First-principles data

We ran PBEsol+DMFT at 600 K with a fixed double counting, paramagnetic on La2CuFeO6 in P21/c, No. 14 (double counting: fixed, kelvin: 600) and found that its PM-state E_gap (DMFT) is 0.0 eV, its largest long-lived local moment of the paramagnet along a single axis from dynamical mean-field theory is 2.74 μB and its maximum instantaneous local moment along a single axis (DMFT) is 3.00 μB.
When FeRu6Sn14 in Im-3m, No. 229 (double counting: fixed, bands: r2scan, kelvin: 600) is calculated with r2SCAN+DMFT at 600 K with a fixed double counting, paramagnetic, the PM-state E_gap (DMFT) is 0.0 eV, the DFT+DMFT mass enhancement factor is 1.40, the electronic specific heat coefficient γ per formula unit from dynamical mean-field theory is 28.0 mJ/(mol K²), the largest long-lived local moment of the paramagnet along a single axis from dynamical mean-field theory is 0.88 μB and the maximum instantaneous local moment along a single axis (DMFT) is 1.77 μB.
When BaSr2Fe4Ru2Ge6 in I4/mmm, No. 139 (double counting: fixed, bands: r2scan, kelvin: 600) is calculated with r2SCAN+DMFT at 600 K with a fixed double counting, paramagnetic, the PM-state E_gap (DMFT) is 0.0 eV, the largest long-lived local moment of the paramagnet along a single axis from dynamical mean-field theory is 1.23 μB and the maximum instantaneous local moment along a single axis (DMFT) is 2.11 μB.
When YMn4Al8 in I4/mmm, No. 139 is calculated with PBEsol+DMFT at 600 K with a fixed double counting, paramagnetic, the PM-state E_gap (DMFT) is 0.0 eV, the DFT+DMFT mass enhancement factor is 3.45, the electronic specific heat coefficient γ per formula unit from dynamical mean-field theory is 76.6 mJ/(mol K²), the maximum instantaneous local moment along a single axis (DMFT) is 2.58 μB and the largest long-lived local moment of the paramagnet along a single axis from dynamical mean-field theory is 1.84 μB.
We ran PBEsol+DMFT at 600 K with a fixed double counting, paramagnetic on Ti3Mn in Fm-3m, No. 225 (double counting: fixed, bands: pbesol, kelvin: 600) and found that its PM-state E_gap (DMFT) is 0.0 eV, its DFT+DMFT mass enhancement factor is 1.50, its electronic specific heat coefficient γ per formula unit from dynamical mean-field theory is 31.6 mJ/(mol K²), its local magnetic moment at long times in dynamical mean-field theory is 0.97 μB and its maximum instantaneous local moment along a single axis (DMFT) is 2.38 μB.
We ran r2SCAN+DMFT at 600 K with a fixed double counting, paramagnetic on Y12Fe2Ni2CuPb in Immm, No. 71 (double counting: fixed, bands: r2scan, kelvin: 600) and found that its PM-state E_gap (DMFT) is 0.0 eV, its DFT+DMFT mass enhancement factor is 1.19, its electronic specific heat coefficient γ per formula unit from dynamical mean-field theory is 27.9 mJ/(mol K²), its largest long-lived local moment of the paramagnet along a single axis from dynamical mean-field theory is 0.48 μB and its maximum instantaneous local moment along a single axis (DMFT) is 1.83 μB.
We ran PBEsol+DMFT at 600 K with a fixed double counting, paramagnetic on Nb2FeC in P63/mmc (double counting: fixed, bands: pbesol, kelvin: 600) and found that its PM-state E_gap (DMFT) is 0.0 eV, its DFT+DMFT mass enhancement factor is 1.74, its electronic specific heat coefficient γ per formula unit from dynamical mean-field theory is 16.2 mJ/(mol K²), its largest long-lived local moment of the paramagnet along a single axis from dynamical mean-field theory is 0.86 μB and its maximum instantaneous local moment along a single axis (DMFT) is 1.99 μB.
When MgFeIr in Imma, No. 74 is calculated with r2SCAN+DMFT at 600 K with a fixed double counting, paramagnetic, the PM-state E_gap (DMFT) is 0.0 eV.